compound; space group; experimental value; theory; remark; formation energy [eV per atom]
cubic perovskite CaCrO₃; -; -; DFT-r2SCAN; not the ground state; -2.62
ScHf3Zr4N8; R-3m; -; DFT-r2SCAN; -; -1.97
tetragonal Co₂Ga₂La₃N₃; I4/mmm; -; DFT-r2SCAN; -; -0.94
hexagonal AlY₂; P6₃/mmc; -; DFT-r2SCAN; -; -0.32
monoclinic Cu₂Ga₂Se₃Te; C2; -; DFT-r2SCAN; -; -0.50
orthorhombic CuMoO₄; Cmcm; CuMoO4 (P-1): formation enthalpy = -226.6 kcal/mol, or -1.638 eV/atom; rev-vdW-DF2; doubtful: it includes the strain energy of another functional's geometry; -1.58
orthorhombic InSn₄; Cmmm; -; DFT-r2SCAN; -; 0.11
MnNiRh2Ga2; Immm; -; DFT-r2SCAN; -; -0.59
orthorhombic AsRhTe; Pca2₁; -; DFT (LDA); doubtful: it includes the strain energy of another functional's geometry; -0.52
monoclinic Mg₁₁PtY; C2/m; -; DFT-r2SCAN; -; -0.20
Co2PtSe6; C2/m; -; r2SCAN+rVV10; -; -0.31
tetragonal Au₂Pd₉Sb; P4/mmm; -; DFT-r2SCAN; -; -0.18
monoclinic S₁₆Ti₁₅; Cm; -; DFT-r2SCAN; -; -1.62
tetragonal CdHgS₄Zn₂; I4̄; -; DFT (LDA); -; -0.70
monoclinic RbRh₅S₈; C2/m; -; DFT-HSE06; -; -0.79
monoclinic Ge₂La₆NS; P2₁/c; -; r2SCAN+rVV10; -; -1.25